DFT results

Within r2SCAN+rVV10, Cs3Mg2PuBr9 (space group P-3m1) is found to have a Js of 0.14 T and a spin polarization at the Fermi level of 90 %. Within BLYP, MgPt5 (space group Cmmm) (+1.5% uniaxial strain along [100], other dimensions held) is found to have a mean density of states in a window of roughly ±0.2 eV centred on EF of 0.827 states/eV per atom. inverse perovskite Ti3InN was studied in r2SCAN meta-GGA, where its logarithmic volume derivative of the magnetic moment equals 4.19 and its modulus of hydrostatic compression equals 153 GPa. Within r2SCAN+rVV10, Rb3Pm2AcSe6 (space group C2/m) is found to have an electron mass parallel to the b-axis of 0.49 m₀, a me* at 8° from the (100) plane normal of 0.52 m₀ and an effective mass mn* for electrons 8° away from the c axis of 0.70 m₀. YRuRhSi2 (space group I-4m2) was studied in r2SCAN meta-GGA, where its C11 equals 300 GPa, its C12 equals 125 GPa, its C13 equals 93.7 GPa, its C33 equals 263 GPa, its C44 equals 93.4 GPa and its C66 equals 138 GPa. NdYb3S6 (space group P21/m) (temperature: 300 K) was studied in r2SCAN+rVV10, where its frequency at which the normalised accumulated lattice thermal conductivity reaches 50% equals 43 cm-1 and its frequency at which the normalised accumulated lattice thermal conductivity reaches 90% equals 95 cm-1. A Ca vacancy defect (Vac_Ca) in Ca3In2As4 (space group Pnnm) (Wyckoff position 4g (0.28, 0.2, 0)) was studied in HSE06 hybrid DFT, where its (−/0) thermodynamic transition level above the valence band edge equals 0.01 eV, its (−/0) thermodynamic transition level below the conduction band edge equals 0.86 eV, its (2−/−) thermodynamic transition level above the valence band edge equals 0.04 eV and its (2−/−) thermodynamic transition level below the conduction band edge equals 0.83 eV. Holes in karrooite (MgTi2O5) (space group Cmcm) was studied in r2SCAN+SOC, where its Seebeck coefficient at 900 K and a carrier concentration of 1e+18 cm⁻³ equals 869 μV K⁻¹, its Seebeck coefficient at 900 K and a carrier concentration of 1e+19 cm⁻³ equals 671 μV K⁻¹, its Seebeck coefficient at 900 K and a carrier concentration of 1e+20 cm⁻³ equals 473 μV K⁻¹ and its Seebeck coefficient at 900 K and a carrier concentration of 1e+21 cm⁻³ equals 276 μV K⁻¹. TaNbW (space group Fmm2) was studied in GGA-PBEsol, where its bulk modulus equals 230 GPa. MgIn2Se2S2 (space group R-3m) was studied in r2SCAN+rVV10 and r2SCAN, where its frequency of the strongest IR mode equals 251 cm-1, its integrated IR intensity (strongest peak) equals 820 km/mol, its total intensity of the IR-active modes equals 1929 km/mol and its maximum polar-mode LO frequency ωLO equals 398 cm-1. ScPd2Zn (space group I4/mmm) was studied in r2SCAN meta-GGA, where its formation enthalpy equals -0.81 eV atom⁻¹. Within r2SCAN+rVV10, NaB7C2 (space group P4/mmm) (partner: Ag(111)) is found to have a work of adhesion to Ag(111) (r2SCAN+rVV10) of 1.62 J/m², a wetting ratio Wad/2γ with Ag(111) (r²SCAN+rVV10) of 0.69 and a r2SCAN+rVV10 interfacial energy with Ag(111) of 1.53 J/m².